formula & space group & method & result \\
\hline
CaLa2Ni6Pt3 & R-3m & DFT (r2SCAN) & absolute local spin moment on Ni including SOC 0.33 μ_B; total spin mag. moment incl. SO coupling 1.81 μB per formula unit \\
LiCmSe₂ & No. 141 & DFT (r2SCAN) & size of the spin moment μ_S per curium atom with spin-orbit interaction included 6.57 μ_B \\
Li2Cu2PuS4 & C2/m & DFT (r2SCAN) & absolute local spin moment on Pu including SOC 3.92 μ_B; total spin mag. moment incl. SO coupling 3.86 μB per formula unit \\
CaCoHf₂N₄ & No. 63 & DFT (r2SCAN) & absolute local spin moment on Co including SOC 1.84 μ_B \\
MoNa₂O₆U & No. 14 & r2SCAN+U & absolute local spin moment on U including SOC 0.17 μ_B; absolute local spin moment on Mo including SOC 1.05 μ_B; total spin mag. moment incl. SO coupling 1.98 μB per formula unit \\
Cl₈KNpSr₂ & No. 47 & r2SCAN+rVV10 & absolute local spin moment on Np including SOC 3.62 μ_B; total spin mag. moment incl. SO coupling 3.88 μB per formula unit \\
K₂Se₄TlU & No. 10 & r2SCAN+rVV10 & absolute local spin moment on U including SOC 1.25 μ_B \\
I₆NaRb₂V & No. 12 & r2SCAN+U+rVV10 & absolute local spin moment on V including SOC 2.03 μ_B; total spin mag. moment incl. SO coupling 2.01 μB per formula unit \\
FrMnTe₃Y & No. 63 & r2SCAN+rVV10 & absolute local spin moment on Mn including SOC 4.26 μ_B \\
SrNp2F11 & Ibam & r2SCAN+U & absolute local spin moment on Np including SOC 2.03 μ_B; total spin mag. moment incl. SO coupling 4.70 μB per formula unit \\
Np₂Sb & No. 194 & DFT (r2SCAN) & absolute local spin moment on Np including SOC 0.00 μ_B \\
Br₈Cs₂Np & No. 12 & r2SCAN+rVV10 & absolute local spin moment on Np including SOC 2.83 μ_B; total spin mag. moment incl. SO coupling 2.88 μB per formula unit \\